Calculated properties

Y4Rh7Ge6 (Im-3m) was studied in r²SCAN, where its wavelength of the dip in R(λ) equals 450 nm and its R<sub>min</sub> at the reflectivity dip equals 45 %.

An ultrathin sheet of Mo3 Re2 S10 (#8) (1 layer thick) was studied in HSE06+D3(BJ), where its theoretical bandgap energy equals 0.6 eV.

Within r²SCAN+rVV10, Te8 Ti3 V1 (#166) is found to have a ρλ figure of merit along the worst transport axis of 318 ×10⁻¹⁶ Ω m² and a spin polarisation of the current of -59 %.

Within HSE06, AlIn (Fdd2) is found to have a near-Fermi-level density of states (DOS, window half-width ≈ 0.4 eV) of 0.411 states/eV per atom.

C1 Ta1 Ti2 (#194) was studied in HSE06, where its formation enthalpy equals -0.5 eV per atom.

Within r²SCAN, Ge2 Nd1 Ni2 (#139) is found to have a real part of the dielectric function at 633 nm of 1.6 and an imaginary permittivity ε″ at 633 nm of 9.3.

Experimentally, Co2NbSn (Fm-3m) has a density of 9.43 g/cm³ (AlCu2Mn type, X-ray density). Co2NbSn (Fm-3m) was studied in r²SCAN, where its rigidity modulus equals 85.6 GPa, its E-modulus equals 223 GPa, its Poisson's ratio equals 0.30, its ρ equals 9.36 g/cc, its bulk modulus B equals 187 GPa and its universal anisotropy index (5G_V/G<sub>R</sub> + K<sub>V</sub>/K<sub>R</sub> − 6) equals 0.44.

Ga1 Ge1 La1 Y1 (#38) was studied in HSE06, where its frequency of the lowest Γ-point optical mode (negative values denote imaginary frequencies) equals 99.83 cm^-1.

BaSnO<sub>3</sub> (100) [Pm-3m] with a Pd (100) [Fm-3m] overlayer was studied in r²SCAN+rVV10 (remark: this method failed a lab check: work of separation), where its work per unit area to separate the interface into two free surfaces equals 1.87 J m⁻².

N vacancy in BeCN2 (I-4m2) was studied in r²SCAN with HSE06 band edges, where its 0–0 transition energy for hole capture starting from charge state 0 equals 3.39 eV, its E<sub>rel</sub> (h⁺ capture at q = 0) equals 1.52 eV, its average phonon energy for hole capture in charge state 0 equals 113 meV, its lower limit of the Huang-Rhys parameter for hole capture at q = 0 equals 13.5, its classical barrier ΔE<sub>b</sub> for non-radiative hole capture in the 0 charge state equals 0.57 eV and its emission peak energy for radiative hole capture in charge state 0 equals 1.87 eV.

Co1 Ni3 (11-20) (#166) (d<sub>slab</sub> = 4.9 Å) was studied in PBEsol+DMFT, where its maximum dynamically screened moment of a d shell in the paramagnetic state equals 1.582 μ_B, its maximum instantaneous local moment of a d shell equals 1.862 μ_B and its quasi-particle mass in units of the bare band mass equals 3.782.

Within r²SCAN, Pt2 Si1 (#225) is found to have a frequency of the lowest Γ-point optical mode (negative values denote imaginary frequencies) of 162.2 cm^-1.

Within r²SCAN+rVV10, amorphous (Y<sub>2</sub>O<sub>3</sub>)<sub>0.325</sub>(ZrO<sub>2</sub>)<sub>0.397</sub>(HfO<sub>2</sub>)<sub>0.278</sub> (remark: a learned potential made the glass) is found to have an electronic contribution to the dielectric constant of 4.20 and an ε<sub>static</sub> of 20.6.

Ir2 Si1 (100) (#62) (d<sub>slab</sub> = 5.3 Å) was studied in LDA (remark: doubtful: it includes the strain energy of another functional's geometry), where its surface energy σ equals 3.1 J m⁻².

Within r²SCAN+rVV10, Bi1 S3 Sb1 (#62) is found to have a theoretical minimum vertical gap between the valence and conduction bands of 1.51 eV and a theoretical SOC-corrected band gap of 1.06 eV.

Magnéli phase V<sub>5</sub>O<sub>9</sub> (10-2) (#2) was studied in r²SCAN+U+rVV10, where its surface ionisation energy equals 5.2 eV.

Cu1 Rh5 Zn6 (#71) was studied in r²SCAN, where its density of states at the Fermi energy equals 0.39 per eV per atom.

Within r²SCAN+rVV10, Ge2 Pt1 Se2 Te2 (#12) is found to have an elastic constant C<sub>11</sub> of 126 GPa, an elastic constant C<sub>12</sub> of 29.4 GPa, an elastic constant C<sub>13</sub> of 17.5 GPa, an elastic constant C<sub>22</sub> of 111 GPa, an elastic constant C<sub>23</sub> of 23.7 GPa and an elastic constant C<sub>33</sub> of 28.7 GPa.

Cu substituting for Zn (3-fold site) in Y2Zn5Si (P21/m) (1 in 20) was studied in r²SCAN+SOC, where its near-Fermi-level density of states (DOS, window half-width ≈ 0.4 eV) equals 0.351 states/eV per atom.

Al3 Sn1 Ti12 (#47) was studied in r²SCAN, where its magnetization equals 0.56 T and its spin polarisation at the Fermi level equals 42 %.

The (20-25) surface of Hf6Al7 (R-3m) was studied in r²SCAN, where its vacuum work function equals 3.8 eV.

Within PBEsol, In1 O3 Sb1 (#160) is found to have a V/N of 16 Å³/atom.

Au1 Pd5 (#65) was studied in PBEsol, where its elastic-constant Debye temperature T<sub>D</sub> equals 263.7 K.

Fe7 Ga2 La3 (#166) was studied in r²SCAN, where its n(La 5d) per atom summed over filled states equals 2.6, its lanthanum 5d band centre (filled states only, Fermi level at zero) equals -2.12 eV, its n(La 4f) per atom summed over filled states equals 0.2, its lanthanum 4f band centre (filled states only, Fermi level at zero) equals -1.44 eV, its n(Fe 3d) per atom summed over filled states equals 6.7 and its iron 3d band centre (filled states only, Fermi level at zero) equals -2.50 eV.